## La2TeO6 (R-3)
PBEsol results
cell volume V (hexagonal axes): 383.7 Å³
number of atoms in the cell: 27
volume per atom: 14.21 Å³

## Sc2BiSbS4 (C2)
PET-OMAD-S (machine-learned potential) results
cell volume V: 373.8 Å³
number of formula units Z: 2
volume per atom: 23.36 Å³

## Ta4TiN5 (P-6m2)
LDA results
cell volume: 102.9 Å³
number of atoms in the cell: 10

## WCu (P4/mmm)
PET-OMat-S (machine-learned potential) results
cell volume V: 28.10 Å³
number of formula units Z: 1

## VFe7RuPd (P4mm)
r2SCAN results
cell volume: 124.7 Å³
number of formula units Z: 1

## KNaTiF6 (P312)
r2SCAN results
unit-cell volume (9 atoms): 147.6 Å³
volume per atom: 16.40 Å³

## BaCd2 (Fd-3m)
SevenNet-0 (machine-learned potential) results
volume of the unit cell (24 atoms): 768.3 Å³

## SrPdSn3 (I4mm)
r2SCAN results
unit cell volume (10 atoms): 263.4 Å³
volume per atom: 26.34 Å³

## AgBSe2 (I-42d)
r2SCAN results
unit cell volume: 305.7 Å³
number of formula units Z: 4
volume per atom: 19.10 Å³

## rhombohedral silver tantalate (R3c)
r²SCAN0 results
unit cell volume (hexagonal axes, 30 atoms): 359.1 Å³

## WRu3 (P-6m2)
r²SCAN+rVV10 results
volume of the unit cell (Z = 1): 56.08 Å³

## chalcopyrite-type zinc silicon phosphide
r2SCAN results
cell volume: 302.2 Å³
number of atoms in the cell: 16

## GaBP2 (R3m)
MACE-MPA-0 (machine-learned potential) results
volume of the conventional unit cell (hexagonal axes): 190.1 Å³
number of formula units Z: 3

## Ti6BAs2 (P-62m)
r2SCAN results
unit cell volume: 133.0 Å³
number of atoms in the cell: 9

## V2WB2P2 (P63/mmc)
r2SCAN results
cell volume V: 155.8 Å³
number of atoms in the cell: 14

## Cs2AgAs (Cmcm)
r²SCAN+SOC results
volume of the conventional unit cell: 591.4 Å³
number of atoms in the cell: 16